DFT results

Eu2O2S (P-3m1) was studied in r2SCAN+rVV10, where its volume of the unit cell equals 86.80 Å³, its number of formula units Z equals 1 and its volume per atom equals 17.36 Å³.